DFT results

crystal, space group, system, method, remark, result
NiAs-type nickel selenide, -, at 300 K, r²SCAN, -, phonon frequency at which cumulative κ_lat reaches 50% of the total 99 cm⁻¹; phonon frequency at which cumulative κ_lat reaches 90% of the total 163 cm⁻¹
tetragonal HfZrSn2As2, I-4m2, -, SevenNet-l3i5 (machine-learned potential), -, mean atomic volume 21.1 Å^3/atom
cubic Mg7In, Fm-3m, -, AM05, -, lowest optical phonon frequency at Γ (imaginary shown as negative) 97.12 cm⁻¹
monoclinic Ba2ZnSi2O7, C2/c, substitutional Al on the Zn site (AlZn), HSE06, -, (+/-) charge transition level above the VBM 5.68 eV; (+/-) charge transition level below the CBM 0.24 eV
orthorhombic La2Pt4Ga5, Fmmm, -, r²SCAN, -, mean atomic volume 19.4 Å^3/atom
cubic Y3Al3Cr2O12, Ia-3d, -, r2SCAN+U, -, Cr magnetic moment 2.47 μ_B
PtSi(101)/PbBr2(001), -, -, r2SCAN+rVV10, this method failed a lab check: work of separation, interface separation energy 0.668 J/m^2
AlAs (aluminum arsenide), -, -, HSE06, -, HSE06 hole DOS mass 0.91 m_e; p-type Fermi surface complexity factor calculated with the HSE06 hybrid functional 2.1; smallest eigenvalue of the HSE06 hole effective mass tensor 0.56 m_e; HSE06 hole effective mass along the heaviest direction 0.56 m_e; minimum same-k energy spacing between the topmost valence band and the next near the valence band maximum in HSE06 0.00 eV; assured HSE06 complexity factor for holes 2.1